Computed values

Mg3Sn2Te5 (#12) was studied in DFT (PBEsol), where its lowest q = 0 optical phonon frequency ν_opt (minus sign if imaginary) equals 44.77 cm^-1. Within DFT (r2SCAN), CS3Zr3 (#11) is found to have a small-sphere absorption in water over the 400–700 nm range of 16 μm²/μm³ and a small-sphere absorption in water over the 700–1350 nm range of 7.8 μm²/μm³. BiMnO3 (C2/c) was studied in r²SCAN+U, where its number of 2p electrons per oxygen atom in filled states equals 5.0 and its centre of gravity of the occupied O 2p states with respect to the top of the valence band equals -3.86 eV. Within DFT (r2SCAN), the (100) surface of MgPt5P (P4/mmm) (ending in half a plane of MgPt2 over Pt3P) is found to have an isotropic surface stress f (tensile positive) of 1.3 N/m. Within r²SCAN+rVV10, ILaO2Sr (#63) is found to have a number of 5d electrons per lanthanum atom in filled states of 1.4, a centre of gravity of the occupied La 5d states with respect to the top of the valence band of -1.62 eV, a number of 4f electrons per lanthanum atom in filled states of 0.2, a centre of gravity of the occupied La 4f states with respect to the top of the valence band of -0.75 eV, a number of 2p electrons per oxygen atom in filled states of 4.9 and a centre of gravity of the occupied O 2p states with respect to the top of the valence band of -0.97 eV. FeGaMo2N (#123) was studied in r²SCAN + spin-orbit coupling, where its μ₀M_spin equals 0.28 T. HgCdI2 (R3m) was studied in r²SCAN+rVV10, where its formation enthalpy equals -0.45 eV atom⁻¹. Within hybrid DFT (HSE06), rock salt CaO (#225) (-3% [110] uniaxial strain) is found to have a calculated band gap of 5.15 eV. Experimentally, unstrained CaO (Fm-3m) has a band gap of 6.9 eV (direct, from optical data). The point defect Sb_Ge in Ge2Lu2O7 (#2) (Wyckoff site 2i, x = 0.23, y = 0.94, z = 0.35) was studied in r²SCAN with HSE06 band edges, where its charge-state transition level (+/-) referenced to the VBM equals 3.72 eV and its charge-state transition level (+/-) under the CBM equals 1.58 eV. Within rev-vdW-DF2, La2AsI2 (P-3m1) is found to have a D_calc of 5.59 g/cm3, an energy above the convex hull of competing phases of -32 meV atom⁻¹ and a density of states at the Fermi level of 0.38 per eV per atom. Within DFT (r2SCAN), CoGe4Pd (#166) (biaxial ε∥ = -3%, (0001) plane) (remark: doubtful) is found to have an energy relative to the unstrained structure of 3.467 meV atom⁻¹. Within DFT (r2SCAN), the point defect V_S^× in AgAl2CuS4 (#121) (sulfur chemical potential at its upper limit) is found to have a formation energy E_f of 3.06 eV. Within DFT (r2SCAN), Co4NiAl5 (P4/mmm) is found to have a density of electronic states g(E) within roughly 0.2 eV on either side of the Fermi level of 0.505 states/eV per atom. Within DFT (r2SCAN), Cd2BeO3 (Cmc21) is found to have a Debye sound velocity of 2.87 km s⁻¹, a maximum sound velocity over all directions of 5.70 km s⁻¹, a minimum sound velocity over all directions of 2.22 km s⁻¹, a Zac (polycrystalline) of 35.5 MRayl and a Cahill minimum thermal conductivity κ_min at 300 K of 0.98 W m⁻¹ K⁻¹. Within r²SCAN+rVV10, the Gd2BiO2 (001) [I4/mmm]/cadmium telluride (110) [F-43m] interface is found to have a closest atomic contact across the interface of 3.18 Å and an interface dipole potential step ΔV of -0.831 eV. Cd4S6SeZn3 (#160) (biaxial ε∥ = +0.5%, (0001) plane) was studied in DFT (r2SCAN), where its energy relative to the unstrained structure equals 0.394 meV atom⁻¹ and its mean in-plane stress (negative in compression) equals 0.537 GPa. Within vdW-DF3-opt1, Au3TaSeTe3 (R3m) is found to have a me* of 0.27 m0. Mg5In4Ga (P4/mmm) was studied in DFT (r2SCAN), where its ε2^inter(0.5 eV) equals 19, its ε2^inter(0.75 eV) equals 17, its ε2^inter(1 eV) equals 14, its ε2^inter(1.25 eV) equals 34, its ε2^inter(1.5 eV) equals 13 and its ε2^inter(2 eV) equals 32. Within DFT (r2SCAN), O15Sr5Ti4Zr (#166) is found to have a distance to the convex hull of 15 meV atom⁻¹, a cohesive energy of 6.51 eV atom⁻¹ and a D_calc of 5.16 g/cm3. Within r²SCAN+rVV10, ordered Mg0.2Hg0.8S (#119) is found to have a C11 of 87.0 GPa, a C12 of 42.5 GPa, a C13 of 56.3 GPa, a C33 of 69.5 GPa, a C44 of 21.7 GPa and a C66 of 8.0 GPa. Within r²SCAN+rVV10, GeK2MnTe4 (#121) is found to have a mean net atomic charge of K from Bader analysis of 0.79 e, a mean net atomic charge of Mn from Bader analysis of 0.96 e, a mean net atomic charge of Ge from Bader analysis of 0.45 e and a mean net atomic charge of Te from Bader analysis of -0.75 e. Cl6In3K (#14) was studied in r²SCAN+rVV10, where its effective hole mass along a direction tilted 2° from the normal to the b–c plane equals 3.8 m0 and its effective mass of holes in the plane normal to that direction equals 2.7 m0. a-Cu-Co-P (22 at.% Co and 11 at.% P, balance Cu) was studied in DFT (r2SCAN) (remark: a learned potential made the glass), where its material density equals 8.416 g/cm3, its average CN equals 11.97, its average bond length equals 2.523 Å and its formation energy relative to the pure elements equals 0.046 eV atom⁻¹. Within r²SCAN+rVV10, Pm-3m TiRu(110) on Fm-3m Rh2P(110) is found to have a work of separation of 4.20 J/m^2, a closest atomic contact across the interface of 2.45 Å and a work function difference (TiRu minus Rh2P) of -0.40 eV.